{"formula": "Bi4Te3Se3", "sg": "#160", "xc": "r2SCAN+rVV10", "me* (DOS) [m_0]": 0.20, "effective density of states in the conduction band at 300 K [cm^-3]": 2.3e+18, "energy separation to the next conduction band [eV]": 0.50, "hole effective mass [m_0]": 0.38, "hole density-of-states effective mass [m_0]": 0.34, "Nv at 300 K [cm^-3]": 5e+18}
{"formula": "Zn2SnSiN4", "sg": "#82", "xc": "r2SCAN", "me* (DOS) [m_0]": 0.21, "effective density of states in the conduction band at 300 K [cm^-3]": 2.5e+18, "energy separation to the next conduction band [eV]": 1.98, "hole effective mass [m_0]": 1.4, "hole density-of-states effective mass [m_0]": 3.7, "Nv at 300 K [cm^-3]": 1.8e+20}
{"formula": "Ca2Sb2O6(O2)", "sg": "P-1", "xc": "r2SCAN", "me* (DOS) [m_0]": 1.5, "effective density of states in the conduction band at 300 K [cm^-3]": 4.5e+19, "energy separation to the next conduction band [eV]": 1.40, "hole effective mass [m_0]": 11, "hole density-of-states effective mass [m_0]": 16, "Nv at 300 K [cm^-3]": 1.6e+21}
{"formula": "Bi3SeBr7", "sg": "#156", "xc": "r2SCAN+rVV10", "me* (DOS) [m_0]": 0.68, "effective density of states in the conduction band at 300 K [cm^-3]": 1.4e+19, "energy separation to the next conduction band [eV]": 0.51, "hole effective mass [m_0]": 3.4, "hole density-of-states effective mass [m_0]": 7.7, "Nv at 300 K [cm^-3]": 5.3e+20}
{"formula": "AgGaGeS4", "sg": "#1", "xc": "r2SCAN", "me* (DOS) [m_0]": 0.44, "effective density of states in the conduction band at 300 K [cm^-3]": 7.4e+18, "energy separation to the next conduction band [eV]": 0.07, "hole effective mass [m_0]": 4.2, "hole density-of-states effective mass [m_0]": 7.2, "Nv at 300 K [cm^-3]": 4.9e+20}
{"formula": "Ag4PbP10", "sg": "#160", "xc": "r2SCAN", "me* (DOS) [m_0]": 0.25, "effective density of states in the conduction band at 300 K [cm^-3]": 3.1e+18, "energy separation to the next conduction band [eV]": 0.92, "hole effective mass [m_0]": 0.44, "hole density-of-states effective mass [m_0]": 0.41, "Nv at 300 K [cm^-3]": 6.7e+18}
{"formula": "LiBaSb", "sg": "P63/mmc", "xc": "r2SCAN+rVV10", "me* (DOS) [m_0]": 1.1, "effective density of states in the conduction band at 300 K [cm^-3]": 3e+19, "energy separation to the next conduction band [eV]": 0.37, "hole effective mass [m_0]": 0.43, "hole density-of-states effective mass [m_0]": 0.60, "Nv at 300 K [cm^-3]": 1.2e+19}
{"formula": "La2Br5Cl", "sg": "#6", "xc": "r2SCAN+rVV10", "me* (DOS) [m_0]": 25, "effective density of states in the conduction band at 300 K [cm^-3]": 3.1e+21, "energy separation to the next conduction band [eV]": 0.00, "hole effective mass [m_0]": 2.1, "hole density-of-states effective mass [m_0]": 3.2, "Nv at 300 K [cm^-3]": 1.4e+20}
{"formula": "MnTiMoO6", "sg": "#102", "xc": "r2SCAN+U", "me* (DOS) [m_0]": 1.1, "effective density of states in the conduction band at 300 K [cm^-3]": 2.8e+19, "energy offset of the next same-spin conduction band [eV]": 0.29, "energy of the opposite-spin conduction band minimum above the CBM [eV]": 1.19, "hole effective mass [m_0]": 4.6, "hole density-of-states effective mass [m_0]": 5.8}
{"formula": "C12H8F2N2", "sg": "#14", "xc": "r2SCAN+rVV10", "me* (DOS) [m_0]": 11, "effective density of states in the conduction band at 300 K [cm^-3]": 9.7e+20, "energy separation to the next conduction band [eV]": 0.00, "hole effective mass [m_0]": 3.7, "hole density-of-states effective mass [m_0]": 6.9, "Nv at 300 K [cm^-3]": 4.5e+20}
{"formula": "NaMg4Os2H13", "sg": "P63/mmc", "xc": "r2SCAN", "me* (DOS) [m_0]": 2.1, "effective density of states in the conduction band at 300 K [cm^-3]": 7.9e+19, "energy separation to the next conduction band [eV]": 0.00, "hole effective mass [m_0]": 11, "hole density-of-states effective mass [m_0]": 17, "Nv at 300 K [cm^-3]": 1.7e+21}
{"formula": "Rb2CuAuH6", "sg": "#139", "xc": "r2SCAN", "me* (DOS) [m_0]": 4.2, "effective density of states in the conduction band at 300 K [cm^-3]": 2.1e+20, "energy separation to the next conduction band [eV]": 0.94, "hole effective mass [m_0]": 0.47, "hole density-of-states effective mass [m_0]": 1.5, "Nv at 300 K [cm^-3]": 4.7e+19}
{"formula": "Mn2Cr(PO4)3", "sg": "#15", "xc": "r2SCAN+U", "me* (DOS) [m_0]": 1.1, "effective density of states in the conduction band at 300 K [cm^-3]": 2.9e+19, "energy offset of the next same-spin conduction band [eV]": 0.47, "energy of the opposite-spin conduction band minimum above the CBM [eV]": 0.10, "hole effective mass [m_0]": 3.0, "hole density-of-states effective mass [m_0]": 2.5}
{"formula": "CaBi7Ti6O24", "sg": "#1", "xc": "r2SCAN", "me* (DOS) [m_0]": 2.2, "effective density of states in the conduction band at 300 K [cm^-3]": 8e+19, "energy offset of the next same-spin conduction band [eV]": 2.15, "energy of the opposite-spin conduction band minimum above the CBM [eV]": 2.22, "hole effective mass [m_0]": 6.4, "hole density-of-states effective mass [m_0]": 3.0}
{"formula": "RbTl3(SeO4)2", "sg": "#164", "xc": "r2SCAN", "me* (DOS) [m_0]": 1.0, "effective density of states in the conduction band at 300 K [cm^-3]": 2.7e+19, "energy separation to the next conduction band [eV]": 0.68, "hole effective mass [m_0]": 3.2, "hole density-of-states effective mass [m_0]": 6.6, "Nv at 300 K [cm^-3]": 4.2e+20}
{"formula": "C6H14N4O6Zn", "sg": "#2", "xc": "r2SCAN+rVV10", "me* (DOS) [m_0]": 2.4, "effective density of states in the conduction band at 300 K [cm^-3]": 9.4e+19, "energy separation to the next conduction band [eV]": 0.09, "hole density-of-states effective mass [m_0]": 17, "Nv at 300 K [cm^-3]": 1.8e+21, "energy offset between the first and second valence bands [eV]": 0.03}